First-principles data

| Formula | Symmetry | Case | Theory | Remark | Result |
|---|---|---|---|---|---|
| Ni2O(PO4) | Pnma | - | r²SCAN+U | - | computed band gap in the semiconducting spin channel 3.01 eV |
| Au6Ga2Sr | #12 | neutral Sr vacancy, 36-atom simulation cell | DFT (PBEsol) | - | DOS within ~0.4 eV of E_F 0.340 states/eV per atom |
| HInSnSr | #156 | - | r²SCAN+rVV10 | - | average volume per atom 24.3 Å³ per atom |
| C10H12IN5O3 | #4 | - | r²SCAN+rVV10 | - | average partial charge on carbon by Bader partitioning 0.62 e; average partial charge on hydrogen by Bader partitioning 0.22 e; average partial charge on oxygen by Bader partitioning -1.17 e; average partial charge on nitrogen by Bader partitioning -1.11 e; average partial charge on iodine by Bader partitioning 0.26 e |
| Pr2S5Th | #62 | - | r2SCAN meta-GGA | - | average phonon frequency of the Pr atoms 106 cm⁻¹; average phonon frequency of the Th atoms 104 cm⁻¹; average phonon frequency of the S atoms 225 cm⁻¹ |
| Br6InRb2Sc | #148 | - | r²SCAN+rVV10 | - | average partial charge on rubidium by Bader partitioning 0.87 e; average partial charge on scandium by Bader partitioning 1.92 e; average partial charge on indium by Bader partitioning 0.75 e; average partial charge on bromine by Bader partitioning -0.74 e |
| Hf6In2N | #164 | - | r2SCAN meta-GGA | - | V_zz at the Hf nucleus -21.2 ×10²¹ V/m²; asymmetry parameter of the electric field gradient at Hf 0.77; absolute value of the nuclear quadrupole coupling constant of hafnium 1728 MHz; max. NQR freq. (Hf) 347 MHz; V_zz at the In nucleus -0.38 ×10²¹ V/m²; asymmetry parameter of the electric field gradient at In 0.00 |
| monolayer α-In2Se3 (tetrahedral In down) on Ca2N | - | - | r²SCAN+rVV10 with HSE06 band edges | the sheet didn't stay whole; this method failed a lab check: a barrier's change between two contacts, against spectra | n-type SBH 0.632 eV; p-type SBH 0.906 eV |